Computed values

formula	space group	theory	remark	single-axis r.m.s. amplitude of vibration of P at 0 K [pm]	single-axis r.m.s. amplitude of vibration of P at 300 K [pm]	single-axis r.m.s. amplitude of vibration of Ag at 0 K [pm]	single-axis r.m.s. amplitude of vibration of Ag at 300 K [pm]	single-axis r.m.s. amplitude of vibration of Au at 0 K [pm]	single-axis r.m.s. amplitude of vibration of Au at 300 K [pm]
AgAuP3	C2/m, #12	DFT-r2SCAN	By 300 K the gap moves by over half of itself, which is too much for a theory of second order	4.8	9.3	4.8	14.0	3.8	11.1